Calculated properties

SrCd2As2 (strontium cadmium arsenide) (P-3m1, trigonal) by r2SCAN+rVV10 shifted to the HSE06 gap → no(589 nm) 3.79, RI at 589 nm (along c) 3.65
VMoO2 (vanadium molybdenum oxide) (R-3m, rhombohedral) by DFT-r2SCAN → mass density 6.61 g/cm³, signed distance to the hull of all other phases (positive above) 306 meV atom⁻¹, atomisation energy per atom 5.74 eV per atom, D(EF) 0.51 per eV per atom
DyRu3B2 (dysprosium ruthenium boride) (P6/mmm, hexagonal) by DFT-r2SCAN → absorption cross section per unit volume of a small sphere in water from 400 to 700 nm 17 μm²/μm³, absorption cross section per unit volume of a small sphere in water from 700 to 1350 nm 4.5 μm²/μm³
SrLa2Se4 (strontium lanthanum selenide) (I-42d, tetragonal), free carriers (electrons) by HSE06 + spin-orbit coupling → maximum S²σ/τ at 300 K for abs(S) ≥ 100 μV/K 4.6 ×10¹⁰ W/(m K² s)
ordered W0.5Mo0.5 (Fd-3m, cubic) by DFT-r2SCAN → transition temperature Tc calculated with μ* set to 0.10 0.16 K, transition temperature Tc calculated with μ* set to 0.16 0.00 K
C12H12Cl2N2Pt (C2/c, monoclinic) by DFT-HSE06 → theoretical E_gap 3.26 eV
Mg-Ir-Pt compound Mg4IrPt2 (R-3m, rhombohedral) by DFT-r2SCAN → G-modulus 42.9 GPa, elastic modulus (E) 114 GPa, Poisson's ratio 0.32, mass density 9.41 g/cm³, modulus of hydrostatic compression 107 GPa, universal anisotropy index A^U 0.33
Zr6Al2P (zirconium aluminum phosphide) (P-62m, hexagonal) by PET-MAD-S 1.6 (machine-learned potential) (remark: without LO-TO splitting) → highest phonon wavenumber at q = 0 (without LO–TO splitting) 345 cm^-1
CaBi2 (Cmcm) by r2SCAN+D3 → ΔEf -0.65 eV per atom
ordered Hf0.5Zr0.5S1.5Se0.5 (Pm, monoclinic), -2% [001] uniaxial strain by PET-OMat-S+D3(BJ) (machine-learned potential) → wavenumber of the lowest-lying optical phonon at the Brillouin zone centre (negative if imaginary) 68.15 cm^-1
Ba-Zn compound Ba5Zn6 (Cmmm, orthorhombic) by DFT-r2SCAN → theoretical E_gap 0.00 eV
YTe/AlGaN2(0001) by DFT-r2SCAN → interface energy per unit area 0.17 J/m2
NiNpMoO6 (P-31c) by r2SCAN+U → magnitude of the Ni spin magnetic moment with spin-orbit coupling 1.65 μ_B, magnitude of the Np spin magnetic moment with spin-orbit coupling 1.20 μ_B, magnitude of the Mo spin magnetic moment with spin-orbit coupling 1.05 μ_B, total spin magnetic moment with spin-orbit coupling 0.93 μB per formula unit
Mg-Sn compound MgSn4 (I4/mmm, tetragonal) by DFT-r2SCAN → zz component of the Mg electric-field-gradient tensor in its principal axis system 2.03 ×10²¹ V/m², asymmetry parameter η of the Mg EFG tensor 0.00, Mg quadrupolar coupling constant CQ (absolute value) 9.77 MHz, highest zero-field quadrupole resonance frequency of the Mg nuclei 2.93 MHz, zz component of the Sn electric-field-gradient tensor in its principal axis system -12.0 ×10²¹ V/m², asymmetry parameter η of the Sn EFG tensor 0.75
YIr3Ge2 (yttrium iridium germanide) (P6/mmm, hexagonal) by DFT-r2SCAN → unscreened free-electron (Drude) plasma energy 5.43 eV, minimum Drude plasma frequency over polarization directions 2.93 eV, lowest plasmon energy ħω_pl 18.75 eV, solar energy absorption of an opaque layer 39 %, luminous transmittance of a 10 nm thick film 24 %, spectral width of the hyperbolic regime 0.00 eV
MgCsPS4 (P2_1/m, monoclinic) by r2SCAN+rVV10 → shortest P–S distance 2.02 Å, shortest Mg–S distance 2.53 Å, shortest Cs–S distance 3.33 Å